DFT results

Calculations on cubic Zn$_3$NF$_3$ in Pm$\bar{3}$m, no. 221 with DFT-r2SCAN yield a bulk modulus K of 144 GPa. With DFT-r2SCAN, we obtain for orthorhombic VBa$_2$N$_3$ in Cmce, no. 64 a bulk modulus K of 80 GPa. With r2SCAN+rVV10, we obtain for monoclinic LaCaSr$_2$Se$_4$ in P2/m, no. 10 a bulk modulus K of 55 GPa. With DFT-r2SCAN, we obtain for monoclinic Bi$_4$PdNi$_2$ in C2/m, no. 12 a bulk modulus K of 69 GPa. Calculations on ReTe2Cl12 in P-1 with r2SCAN+rVV10 yield a bulk modulus K of 15 GPa. With r2SCAN+D4, we obtain for monoclinic ZrScTe$_6$ in Pm, no. 6 a bulk modulus K of 26 GPa. With DFT-r2SCAN, we obtain for tetragonal Pd$_4$NbTi$_5$ in P4/mmm, no. 123 a bulk modulus K of 149 GPa. Calculations on orthorhombic Tl$_2$Ho$_5$Sb$_2$ in Cmce, no. 64 with DFT-r2SCAN yield a bulk modulus K of 67 GPa. Calculations on orthorhombic AlGaPt$_4$Sc$_2$ in Amm2, no. 38 with DFT-r2SCAN yield a bulk modulus K of 160 GPa. Calculations on Rb2SrSe2O8 in R-3m with MACE-MPA-0 (machine-learned potential) yield a bulk modulus K of 31 GPa. Calculations on tetragonal AlZr$_2$Ag in P4/mmm, no. 123 with BEEF-vdW yield a bulk modulus K of 102 GPa. Calculations on La2PdAgGe2 in P-6m2 with DFT-r2SCAN yield a bulk modulus K of 83 GPa. With DFT-r2SCAN, we obtain for Au7Zn in Fm-3m a bulk modulus K of 149 GPa. With DFT-r2SCAN, we obtain for rhombohedral Ir$_2$V$_3$Ta$_3$ in R32, no. 155 a bulk modulus K of 255 GPa. With GFN1-xTB (tight binding), we obtain for rhombohedral ordered InP$_{0.5}$As$_{0.5}$ in R$\bar{3}$m, no. 166 a bulk modulus K of 50 GPa. With DFT-r2SCAN, we obtain for monoclinic Ga$_3$Pd$_2$Sr$_2$ in C2/m, no. 12 a bulk modulus K of 49 GPa.